First-principles data

We ran r2SCAN + spin-orbit coupling on conduction electrons in defect chalcopyrite Ga₂MgSe₄ and found that its thermopower S with 1e+18 carriers/cm³ at 900 K is -456 uV/K, its thermopower S with 1e+19 carriers/cm³ at 900 K is -264 uV/K and its thermopower S with 1e+20 carriers/cm³ at 900 K is -124 uV/K.

We ran r2SCAN + spin-orbit coupling on hole carriers in Al₂AsP [P4̄m2] and found that its thermopower S with 1e+18 carriers/cm³ at 900 K is 714 uV/K, its thermopower S with 1e+19 carriers/cm³ at 900 K is 516 uV/K, its thermopower S with 1e+20 carriers/cm³ at 900 K is 322 uV/K and its thermopower S with 1e+21 carriers/cm³ at 900 K is 151 uV/K.